First-principles data

Crystal & Symmetry & System & Method & Remark & Heat of formation [eV atom⁻¹] \\
\hline
Cd₈S₆TeSe & Pm, #6 & - & DFT-PBEsol & - & -0.57 \\
Sr2SiSe2S2 & P21/m & - & r2SCAN+rVV10 & - & -1.75 \\
YbCoGaO4 & R3m & - & r2SCAN+U & - & -2.41 \\
PbLiNaGeBr₃Cl₃ & R3, #146 & 2 + 2 superlattice & rSCAN & doubtful: it includes the strain energy of another functional's geometry & -1.37 \\